Simulation summary

Within r2SCAN, Y2Co2Te (P63/mmc) is found to have a principal EFG component Vzz at the Y site of -4.47 ×10²¹ V/m², an asymmetry parameter η of the Y EFG tensor of 0.00, a principal EFG component Vzz at the Co site of 2.11 ×10²¹ V/m², an asymmetry parameter η of the Co EFG tensor of 0.00, an abs(CQ) for Co of 21.4 MHz and a highest ν_NQR(Co) of 4.58 MHz. Within r²SCAN+rVV10, Na2LiY3Se6 (C2/m) is found to have a principal EFG component Vzz at the Na site of -0.013 ×10²¹ V/m², an asymmetry parameter η of the Na EFG tensor of 0.61, an abs(CQ) for Na of 0.033 MHz, a highest ν_NQR(Na) of 0.017 MHz and a principal EFG component Vzz at the Li site of 0.00 ×10²¹ V/m². Cs4KLiFe2F12 (R-3m) was studied in r²SCAN+U, where its principal EFG component Vzz at the K site equals -0.33 ×10²¹ V/m², its asymmetry parameter η of the K EFG tensor equals 0.00, its abs(CQ) for K equals 0.481 MHz, its highest ν_NQR(K) equals 0.241 MHz, its principal EFG component Vzz at the Li site equals 0.095 ×10²¹ V/m² and its asymmetry parameter η of the Li EFG tensor equals 0.00. TiPd5P (P4/mmm) was studied in r2SCAN, where its principal EFG component Vzz at the Ti site equals 1.42 ×10²¹ V/m², its asymmetry parameter η of the Ti EFG tensor equals 0.00, its abs(CQ) for Ti equals 8.48 MHz, its highest ν_NQR(Ti) equals 1.82 MHz, its principal EFG component Vzz at the P site equals 2.51 ×10²¹ V/m² and its asymmetry parameter η of the P EFG tensor equals 0.00. La3ZnN (P4/mbm) was studied in r²SCAN+rVV10, where its principal EFG component Vzz at the Zn site equals -0.76 ×10²¹ V/m², its asymmetry parameter η of the Zn EFG tensor equals 0.64, its abs(CQ) for Zn equals 2.24 MHz, its highest ν_NQR(Zn) equals 0.628 MHz, its principal EFG component Vzz at the N site equals 0.33 ×10²¹ V/m² and its asymmetry parameter η of the N EFG tensor equals 0.00. CaPd2SiAs (I4mm) was studied in r2SCAN, where its principal EFG component Vzz at the As site equals 7.82 ×10²¹ V/m², its asymmetry parameter η of the As EFG tensor equals 0.00, its abs(CQ) for As equals 58.8 MHz and its highest ν_NQR(As) equals 29.4 MHz. CaBi2RuO8 (P2/m) was studied in r2SCAN, where its principal EFG component Vzz at the Ca site equals 4.76 ×10²¹ V/m², its asymmetry parameter η of the Ca EFG tensor equals 0.27, its abs(CQ) for Ca equals 4.69 MHz, its highest ν_NQR(Ca) equals 0.998 MHz and its principal EFG component Vzz at the Bi site equals 19.8 ×10²¹ V/m². Fe3SnGe2 (P6/mmm) was studied in r2SCAN, where its principal EFG component Vzz at the Fe site equals -2.87 ×10²¹ V/m², its asymmetry parameter η of the Fe EFG tensor equals 0.54, its principal EFG component Vzz at the Sn site equals 47.6 ×10²¹ V/m², its asymmetry parameter η of the Sn EFG tensor equals 0.00, its principal EFG component Vzz at the Ge site equals -15.2 ×10²¹ V/m² and its asymmetry parameter η of the Ge EFG tensor equals 0.00.